- orthorhombic intermetallic W5Ag3 in Immm, No. 71: DFT (PBEsol) unit cell volume (16 atoms) 254.8 Å³